{"formula": "Ba(IO₃)₂", "sg": "Cm", "xc": "r2SCAN meta-GGA", "magnetic moment [μB/formula unit]": 0.00}